1. CeIr2Sn2 (space group P4/nmm): r²SCAN bulk modulus 135 GPa
2. tetragonal La₂PdAgSb₄ (space group #115): r2SCAN+rVV10 bulk modulus 71 GPa
3. orthorhombic HfIrZn₂ (space group #59): r²SCAN bulk modulus 156 GPa
4. TiNb2S6 (space group C2/m): r2SCAN+rVV10 bulk modulus 47 GPa
5. triclinic Li₃CoSn₂O₈ (space group #2): r²SCAN bulk modulus 90 GPa
6. cubic Mg₃Rh₄Al (space group #229): r²SCAN bulk modulus 150 GPa
7. Y2Rh5B4 (space group Fmmm): r²SCAN bulk modulus 200 GPa
8. tetragonal Pd₅HgSe (space group #123): r²SCAN bulk modulus 146 GPa
9. Ba8RhPt3 (space group R-3m): r2SCAN+rVV10 bulk modulus 15 GPa
10. monoclinic Ta₁₁NbSe₄₈I₄ (space group #3): PET-OMat-S (machine-learned potential) bulk modulus 14 GPa
11. orthorhombic Hf₃Ni₄Ge₄ (space group #71): r²SCAN bulk modulus 173 GPa
12. triclinic C₁₃H₂₁NO₂ (space group #2): r2SCAN+rVV10 bulk modulus 12 GPa
13. triclinic C₄H₁₆Cl₂CuN₄O₈ (space group #2): r2SCAN+rVV10 bulk modulus 18 GPa
14. tetragonal Fe₂Co₅Ga (space group #123): GGA-PBEsol bulk modulus 215 GPa
15. tetragonal Pd₅PbSi (space group #123): r²SCAN bulk modulus 157 GPa
16. monoclinic NH₄GdP₄O₁₂ (space group #15): r²SCAN bulk modulus 38 GPa